compound & symmetry & system & method & remark & result \\
\hline
monoclinic Ag2SiS3 & #14 & (001) surface plane & GGA-PBEsol & - & surface ionization energy 5.51 eV \\
half-Heusler ScPdSb & - & (111) surface plane, Sc termination above Pd, from the bulk band edges & r²SCAN & - & surface ionization energy 3.33 eV \\
Y2Ge3N4O3 & - & film, in (100) orientation,, around 8 Å in thickness, indices relative to the ordered structure's axes, outermost N exchanged for As & HSE & - & ionization potential 5.88 eV \\
rhombohedral B5P2AsSb2 & #160 & (11-20) surface plane, 3.4 Å thick film & MS0 & - & surface ionization energy 5.67 eV \\
Ca4FeN4 & Ibca & (001) surface, ending in N over 2 Ca, from the bulk band edges & r²SCAN & - & surface ionization energy 3.95 eV \\
tetragonal RbGdTe4 & #125 & (001) surface plane, a half-occupied layer of Rb termination above 2 Te, from the bulk band edges & HSE & The ionisation energy lies outside the usual range, so it may be wrong & surface ionization energy 1.56 eV \\
rhombohedral ZrNb3O6 & #148 & (21-34) surface plane, Zr0.5Nb0.5O2 (out of ZrNb3O6) termination above Zr0.5Nb2.5O4 (out of ZrNb3O6) and ZrNb3O6, from the bulk band edges & HSE & - & surface ionization energy 3.82 eV \\
SrCaSeS & R3m & (21-34) surface, ending in SrCaSeS over SrCaSeS, from the bulk band edges & r2SCAN+rVV10 & - & surface ionization energy 4.83 eV \\
tetragonal barium calcium tungstate & #87 & (001) surface plane, CaWO4 termination above O, from the bulk band edges & HSE & - & surface ionization energy 6.39 eV \\
cubic GaAl3As4 & #215 & (210) surface plane, a half-occupied layer of Al termination above a half-occupied layer of As, Al (out of GaAl) and 2 As, from the bulk band edges & r²SCAN & - & surface ionization energy 5.42 eV \\
trigonal Ca3Mg2Cu2Sb4 & #164 & (10-10) surface plane, a half-occupied layer of Ca termination above MgCuSb2, from the bulk band edges & HSE & - & surface ionization energy 2.51 eV \\
monoclinic tin(IV) selenite & #14 & (001) surface plane, SeO termination above O and O, from the bulk band edges & HSE & - & surface ionization energy 8.05 eV \\
ZrCuSiAs-type LaZnAsO & P4/nmm & (102) surface, ending in ZnO over As, from the bulk band edges & r²SCAN & - & surface ionization energy 3.92 eV \\
monoclinic lead hafnate & #12 & (110) surface plane, 14.9 Å thick film & r2SCAN+rVV10 & - & surface ionization energy 5.17 eV \\
orthorhombic RhAsS & #29 & (100) surface plane, AsS termination above 2 Rh, from the bulk band edges & HSE & - & surface ionization energy 6.00 eV \\
orthorhombic Zn2GeAs4 & #62 & (100) surface plane, As termination above Zn2GeAs, from the bulk band edges & r²SCAN & - & surface ionization energy 5.04 eV \\
tetragonal Cd2Hg2ZnSe5 & #119 & (100) surface plane, 8.5 Å thick film & GGA-PBEsol & - & surface ionization energy 5.42 eV \\
monoclinic Ca4Al2Si2O11 & #5 & (100) surface plane, Ca termination above a half-occupied layer of O and O, from the bulk band edges & HSE & - & surface ionization energy 6.61 eV \\
monoclinic C3H12Li2N6O7S & #15 & (100) surface plane, H termination above HON, from the bulk band edges & r2SCAN+rVV10 & - & surface ionization energy 6.19 eV \\
triclinic AuSeO3 & #2 & (010) surface plane, Se termination above O, from the bulk band edges & r2SCAN+rVV10 & - & surface ionization energy 6.17 eV \\
hexagonal InGaSeTe & #186 & nanosheet, 3L & MS1 & doubtful & surface ionization energy 5.74 eV \\
monoclinic lithium metatitanate & - & (13-3) surface plane & r2SCAN+rVV10 & - & surface ionization energy 6.21 eV \\
Ba3GeO & Pnma & (010) surface, ending in half a plane of Ba over BaGe, from the bulk band edges & HSE & - & surface ionization energy 2.16 eV \\
rhombohedral CsLaTe2 & #166 & (11-20) surface plane, 14.1 Å thick film & r²SCAN & - & surface ionization energy 4.33 eV \\
Zr2Ni2InSb & I-42d & (001) surface, ending in 2 Ni over Zr2InSb, from the bulk band edges & r²SCAN & - & surface ionization energy 4.48 eV \\
Na2Sn(BO3)2 & R-3 & (0001) surface & r²SCAN & - & surface ionization energy 4.48 eV \\
monoclinic Ge7Si9 & #6 & (001) surface plane, 4 Ge termination above 4 Si, from the bulk band edges & r²SCAN & - & surface ionization energy 4.95 eV \\
hexagonal Sm3MnGaS7 & #173 & (11-20) surface plane, Sm termination above SmS2, from the bulk band edges & r²SCAN & 4f levels left out & surface ionization energy 4.04 eV \\
tetragonal C12H16AgClN4O6 & #114 & (001) surface plane, 2 H termination above 2 H (out of H2O2), 2 C (out of C2N2), 2 H, C2O (out of C4O), a half-occupied layer of H, 2 C (out of C4O), 2 N (out of C2N2), 2 O (out of H2O2) and AgCl, from the bulk band edges & HSE & - & surface ionization energy 5.35 eV \\
monoclinic Ge(SeO3)2 & #14 & (001) surface plane, O termination above Se, from the bulk band edges & r²SCAN & - & surface ionization energy 8.47 eV \\
orthorhombic gadolinium indate & - & (121) surface plane & r²SCAN & - & surface ionization energy 6.21 eV \\
rhombohedral InGa3AsSb3 & #160 & (11-20) surface plane, 8.6 Å thick film & r²SCAN & - & surface ionization energy 4.88 eV \\